Simulation summary

Pd(111) on ZrO2(001) (tetragonal zirconia structure) was studied in r2SCAN+rVV10 (remark: this method failed a lab check: a work of adhesion's change between two substrates), where its interfacial work of separation equals 1.22 J m-2, its adhesion energy W_ad (capped at twice the metal's surface energy) equals 1.22 J m-2 and its contact angle equals 111 deg.